Calculated properties

* Ge (111) contacted by Ti₂AlC: r2SCAN interface energy E_int -0.24 J/m²
* InGaAs₂ (110) contacted by Ti: r2SCAN interface energy E_int -0.917 J/m²
* diamond (001) contacted by TiPt₃: r2SCAN interface energy E_int 4.09 J/m²
* In₂AsP (001) contacted by Os: r2SCAN interface energy E_int 1.51 J/m²
* Si (111) contacted by Gd₃Si₅, with Ca segregation: r2SCAN interface energy E_int -0.25 J/m²
* CdSe (0001) contacted by Y₃Si₅: r2SCAN interface energy E_int -1.17 J/m²
* Pt3Te4 on ZnO(10-10): r2SCAN interface energy E_int 0.88 J/m²
* GaN (0001̄) contacted by ScZn: r2SCAN interface energy E_int -0.05 J/m²
* 6H-SiC (0001) contacted by Au₂Bi: r2SCAN interface energy E_int 1.12 J/m²
* ReB2 on InP(001): r2SCAN interface energy E_int 2.35 J/m²
* Ga₂AsSb (110) contacted by CaGe: r2SCAN interface energy E_int -0.21 J/m²
* Si (110) contacted by Er₃Si₅, with W segregation: r2SCAN interface energy E_int 0.53 J/m²
* GaP (001) contacted by IrO₂: r2SCAN interface energy E_int -1.68 J/m²
* Sb on GaP(110): r2SCAN interface energy E_int 0.628 J/m²
* IrSn on 4H-SiC(000-1): r2SCAN interface energy E_int 1.13 J/m²
* 6H-SiC (0001̄) contacted by PdZn: r2SCAN interface energy E_int 1.67 J/m²
* ZnTe (001) contacted by PtIn₂: r2SCAN interface energy E_int 0.71 J/m²
* Si (111) contacted by Nb₆C₅: r2SCAN interface energy E_int 1.23 J/m²
* NiSi on Si(110), with segregated Pt: r2SCAN interface energy E_int 0.78 J/m²
* AlN (0001) contacted by RhPb₂: r2SCAN interface energy E_int 2.06 J/m²
* Ge (110) contacted by HfC: r2SCAN interface energy E_int 1.06 J/m²
* CdSe (0001̄) contacted by Mg: r2SCAN interface energy E_int -1.14 J/m²
* Pt on AlGaAs2(001): r2SCAN interface energy E_int -1.31 J/m²
* ZnO (0001̄) contacted by TiSi₂: r2SCAN interface energy E_int -1.21 J/m²
* ZnS (110) contacted by C₄₉-TiSi₂: r2SCAN interface energy E_int 0.74 J/m²
* c-BN (110) contacted by Y₂C: r2SCAN interface energy E_int 2.16 J/m²
* diamond (110) contacted by YCu₂: r2SCAN interface energy E_int 3.90 J/m²
* Ga₂AsSb (110) contacted by Ti₂AlC: r2SCAN interface energy E_int -0.168 J/m²
* Ge (110) contacted by PtGe₂: r2SCAN interface energy E_int 0.56 J/m²
* InAlAs₂ (001) contacted by Tb: r2SCAN interface energy E_int -3.34 J/m²
* GaAs (001) contacted by YCu₅: r2SCAN interface energy E_int 0.19 J/m²
* 6H-SiC (0001) contacted by Sc₃Si₅: r2SCAN interface energy E_int 1.34 J/m²